Simulation summary

Calculations on strontium peroxide [#139] with r2SCAN yield a unit-cell volume (Z = 2) of 83.58 Å³.
With r2SCAN, we obtain for cubic strontium ferrate(IV) a unit-cell volume of 56.12 Å³, a number of atoms in the cell of 5 and a volume per atom of 11.22 Å³.
Calculations on Cd₂OSe [#36] with MACE-MPA-0 (machine-learned potential) yield a unit-cell volume (16 atoms) of 335.3 Å³ and a volume per atom of 20.95 Å³.
With r2SCAN, we obtain for Ba₃La₄O₉ [#146] a unit-cell volume (hexagonal axes, 48 atoms) of 949.9 Å³.
With PBEsol, we obtain for Ba₇HoCu₁₆O₁₆ [#121] a unit-cell volume (80 atoms) of 1249 Å³.
Calculations on CaIn2S3O [Cm] with vdW-DF2 yield a unit-cell volume of 324.1 Å³ and a number of atoms in the cell of 14.
Calculations on Mg₃Cd₄O₇ [#160] with PBE yield a unit-cell volume (hexagonal axes, Z = 3) of 626.7 Å³ and a volume per atom of 14.92 Å³.
Calculations on germanium nitride [#220] with PBE yield a unit-cell volume (Z = 4) of 324.8 Å³ and a volume per atom of 11.60 Å³.
Calculations on Cd₃Zn₂Se₃STe [#8] with HSE12s yield a unit-cell volume of 536.4 Å³ and a number of formula units Z of 2.
Calculations on CaPt5 [P6/mmm] with MACE-MPA-0 (machine-learned potential) yield a unit-cell volume of 111.8 Å³ and a number of atoms in the cell of 6.
With PBEsol, we obtain for D022-type trinickel aluminide a unit-cell volume (Z = 2) of 87.58 Å³.
Calculations on ZnZrBr₆ [#148] with PBEsol yield a unit-cell volume (hexagonal axes) of 653.5 Å³ and a number of formula units Z of 3.
With PBE, we obtain for Li₂IrSn [#216] a unit-cell volume of 248.0 Å³, a number of atoms in the cell of 16 and a volume per atom of 15.50 Å³.
Calculations on CaRu₂BSnSi [#99] with r2SCAN yield a unit-cell volume (Z = 1) of 99.79 Å³.
Calculations on Lu2CrAlO6 [P4/mmm] with AM05 (remark: not the ground state) yield a unit-cell volume (Z = 1) of 102.0 Å³.
Calculations on KCuMnS₂ [#119] with r2SCAN yield a unit-cell volume (Z = 2) of 203.7 Å³.